Simulation summary

- CdPbSe₂ (space group R3̄m, no. 166): r²SCAN directionally averaged hole effective mass (harmonic mean) 0.489 m_0
- SiSSe (space group P21/c), +2% uniaxial strain along [001], other dimensions held: rMS-RPBEl (remark: doubtful) directionally averaged hole effective mass (harmonic mean) 2.347 m_0
- Sc2In2P3F3 (space group C2), +3% uniaxial strain along [010], other dimensions held: r²SCAN directionally averaged hole effective mass (harmonic mean) 1.302 m_0, ΔE vs. the undeformed cell 4.186 meV atom⁻¹, longitudinal stress in uniaxial tension (+) or compression (−) 2.474 GPa
- C14H12Cl6Si2 (space group P-1), at 1 GPa: rVV10 (remark: doubtful: the cell isn't fully relaxed) directionally averaged hole effective mass (harmonic mean) 4.173 m_0